First-principles data

r2SCAN run on VW₂Mo (F4̄3m, No. 216) finished: interband ε_2 at 3 eV = 21, interband ε_2 at 5 eV = 26